{"formula": "NiSb(10-10) (P63/mmc) on a Hf3Te2(001) (I4/mmm) substrate", "xc": "r2SCAN+rVV10", "work of separation [J/m²]": 0.363, "shortest distance across [Å]": 3.50, "contact potential [eV]": 0.611}